According to MACE-MPA-0 (machine-learned potential), InAl3N3As [R3m, #160] ((0001)-plane biaxial strain: +1.5%, cell clamped out of plane) has a total energy per atom referenced to zero strain of 5.453 meV/atom and an average of the two in-plane principal stresses (tension taken as positive) of 3.907 GPa.

At the DFT-r2SCAN level, Sn2Ge2Si3 [R3m] (+1.6% biaxial strain in the (0001) plane, other dimensions held) shows a total energy per atom referenced to zero strain of 6.293 meV/atom and an average of the two in-plane principal stresses (tension taken as positive) of 2.560 GPa.

At the DFT-r2SCAN level, In2Ga2PAs3 [R3m, #160] (biaxial ε∥ = +3%, (10-10) plane) shows a total energy per atom referenced to zero strain of 17.71 meV/atom and an average of the two in-plane principal stresses (tension taken as positive) of 3.642 GPa.

At the DFT-PBEsol level, CdHg3STe3 [Amm2] (+1% biaxial strain in the (001) plane) shows a total energy per atom referenced to zero strain of 0.716 meV/atom and an average of the two in-plane principal stresses (tension taken as positive) of 0.356 GPa.

According to PET-OMAD-S (machine-learned potential), GaAlS2Se [Cm, #8] (+1.2% strain applied along the [010] axis) has a total energy per atom referenced to zero strain of 0.941 meV/atom and an axial stress under uniaxial loading (tensile positive) of 1.063 GPa.

According to DFT-r2SCAN, In5P3Sb2 [Imm2, #44] ((001)-plane biaxial strain: +4.5%, cell clamped out of plane) has a total energy per atom referenced to zero strain of 40.94 meV/atom and an average of the two in-plane principal stresses (tension taken as positive) of 4.543 GPa.

According to DFT-r2SCAN, TiSiC2 [P3m1] (-3% uniaxial strain along [0001]) has a total energy per atom referenced to zero strain of 5.212 meV/atom and an axial stress under uniaxial loading (tensile positive) of -4.485 GPa.

According to PET-MAD-S 1.6 (machine-learned potential), famatinite Cu3SbS4 [I-42m, #121] (uniaxially strained by +1.6% along [110], zero transverse strain) has a total energy per atom referenced to zero strain of 1.899 meV/atom and an axial stress under uniaxial loading (tensile positive) of 1.928 GPa.

At the DFT-r2SCAN level, Cu3Ag3In2 [R-3m] (+3% biaxial strain in the (10-10) plane, other dimensions held) (remark: doubtful) shows a total energy per atom referenced to zero strain of 18.43 meV/atom.

According to r2SCAN+D4, InGa3As4 [Pmm2, #25] (biaxial ε∥ = -0.5%, (010) plane) has a total energy per atom referenced to zero strain of 0.555 meV/atom and an average of the two in-plane principal stresses (tension taken as positive) of -0.752 GPa.

According to EAM (force field), PdAu [R-3m] (+3% biaxial strain in the (11-20) plane, other dimensions held) has a total energy per atom referenced to zero strain of 30.79 meV/atom and an average of the two in-plane principal stresses (tension taken as positive) of 9.560 GPa.

At the rev-vdW-DF2 level, SnPt2Se6 [C2/m, #12] (+0.5% strain applied along the [010] axis) shows a total energy per atom referenced to zero strain of 0.197 meV/atom and an axial stress under uniaxial loading (tensile positive) of 0.559 GPa.